1. PNS2Cl6 (Immm): G0W0+BSE binding energy E_bind of the lowest momentum-direct exciton 1.856 eV, lowest dipole-allowed exciton energy 3.871 eV, RI at 589 nm (incl. excitons) 1.915